Computed values

Fe3O8RhZn2 (#166), temp. 600 K / r²SCAN+U / median free path (heat carriers): 73 nm / median speed (heat carriers): 3.3 km/s / median lifetime (heat carriers): 16 ps
HfMnTa (#74) / r2SCAN / log moment slope with log volume: 4.22 / hydrostatic bulk modulus: 127 GPa
monolayer ZrSe3 supported on Cu(100) / r²SCAN+rVV10 (remark: the sheet didn't stay whole) / unrelaxed work of separation: 1.608 J/m² / spacing: 2.272 Å / work function of the contact: 4.653 eV / change of vacuum level on adding the sheet: 0.226 eV
HoSc2Se6Tl3 (#12) / r²SCAN+rVV10 / hole mass (normal to the ab plane): 0.14 m_e / hole mass (along a): 0.49 m_e / hole mass (along b): 0.50 m_e
rocksalt scandium monoarsenide (#225) / r²SCAN with spin–orbit coupling (remark: The undoped crystal's own electrons and holes change the coefficient by 10 μV/K or more up to 10²¹ per cm³ at 300 K, up to 10²¹ at 600 K and up to 10²¹ at 900 K, and the second set's often at heavier doping and lower temperature too. Those values, of which some even have their sign reversed, hang on the overlap, and on giving electrons and holes the same relaxation time. r2SCAN can close a real gap. HSE06 gives these bands no gap) / undoped Seebeck coefficient (300 K): -5 μV/K / undoped Seebeck coefficient (600 K): -10 μV/K / undoped Seebeck coefficient (900 K): -14 μV/K
La3SnC (I4mm) / PBEsol / density of states within about 0.2 eV of the Fermi level: 0.753 states/eV per atom / Drude plasma energy (mean over directions): 2.952 eV / Drude plasma energy (in the basal plane): 3.023 eV / Drude plasma energy (along c): 2.804 eV / resistivity times mean free path, ρλ (mean over directions): 20.73 10⁻¹⁶ Ω m² / resistivity times mean free path, ρλ (in the basal plane): 20.44 10⁻¹⁶ Ω m²
CCoFe2Sn (#65) / r2SCAN / nearest neighbours (Co–C): 1.94 Å / nearest neighbours (Fe–C): 1.95 Å / nearest neighbours (Co–Sn): 2.66 Å
AgBi2InS5 (Cmc21) / r2SCAN / theoretical band gap: 1.31 eV